First-principles data

| Crystal | Symmetry | Functional | Result |
|---|---|---|---|
| ZrMnBe | Imma, #74 | r2SCAN+rVV10 | volume of the conventional unit cell 180.4 Å³; number of formula units Z 4 |
| LaAlSe2 | Pmc2_1, #26 | DFT-HSE06 | volume of the conventional unit cell (Z = 2) 196.9 Å³ |
| Hf3NbO | Pm-3m, #221 | r2SCAN+rVV10 | volume of the conventional unit cell 86.85 Å³; number of formula units Z 1 |
| PbSiO4 | P2/c, #13 | DFT-r2SCAN | volume of the conventional unit cell (12 atoms) 125.6 Å³ |
| MgCdAs2O7 | C2 | DFT-PBEsol | volume of the conventional unit cell (Z = 4) 566.2 Å³; volume per atom 12.87 Å³ |
| Mg10Mn3O16 | C2/m, #12 | r2SCANh | volume of the conventional unit cell (Z = 2) 575.4 Å³ |
| AgHg2InSe3S | Cm | DFT-PBEsol | volume of the conventional unit cell 433.7 Å³; number of formula units Z 2 |
| MgPdGa | I4mm, #107 | MACE-MPA-0 (machine-learned potential) | volume of the conventional unit cell (Z = 2) 97.98 Å³ |
| CrTiCN | Pm, #6 | DFT-r2SCAN | volume of the conventional unit cell 37.66 Å³; number of formula units Z 1 |
| ordered KNa0.5Li0.5Te0.5Se0.5 | I2_12_12_1, #24 | optB88-vdW | volume of the conventional unit cell 709.2 Å³; number of atoms in the cell 24 |
| VPt2Al3 | Pmma, #51 | DFT-r2SCAN | volume of the conventional unit cell (12 atoms) 177.6 Å³ |
| Co2B3 | P6_3/mmc, #194 | HSE03 | volume of the conventional unit cell 77.73 Å³; number of formula units Z 2; volume per atom 7.773 Å³ |
| Zr8Al5N4 | P6_3/m, #176 | DFT-r2SCAN | volume of the conventional unit cell 540.3 Å³; number of atoms in the cell 34 |
| Ba3HfNb4O15 | P4bm, #100 | DFT-r2SCAN | volume of the conventional unit cell 650.4 Å³; number of formula units Z 2 |
| HgZnCdSe3 | Cc | r2SCAN+D3(BJ)-ATM | volume of the conventional unit cell (24 atoms) 635.8 Å³ |
| Zr2N | P-3m1, #164 | PET-OMAD-S (machine-learned potential) | volume of the conventional unit cell (3 atoms) 47.81 Å³ |
| TlCr5Se8 | C2/m | optB88-vdW | volume of the conventional unit cell (Z = 2) 589.1 Å³; volume per atom 21.04 Å³ |
| BaSrAsBr | R3m | vdW-DF | volume of the conventional unit cell (hexagonal axes, 12 atoms) 458.6 Å³ |
| CaO2 | Immm, #71 | r2SCAN+D3(BJ)+SOC | volume of the conventional unit cell (6 atoms) 75.29 Å³; volume per atom 12.55 Å³ |
| Fe4Ni3Si | Immm, #71 | DFT-r2SCAN | volume of the conventional unit cell (16 atoms) 181.6 Å³; volume per atom 11.35 Å³ |
| K4MgZnSn2 | C2/m | DFT-r2SCAN | volume of the conventional unit cell 592.8 Å³; number of formula units Z 2; volume per atom 37.05 Å³ |
| Al4P3As | Amm2 | DFT-PBEsol | volume of the conventional unit cell (16 atoms) 337.5 Å³ |
| ordered Sc0.75In0.25N | Pm-3m, #221 | DFT-PBE | volume of the conventional unit cell (8 atoms) 95.67 Å³; volume per atom 11.96 Å³ |
| Ba2CdAs2 | Cmc2_1, #36 | HSE06+D3 | volume of the conventional unit cell (20 atoms) 615.8 Å³; volume per atom 30.79 Å³ |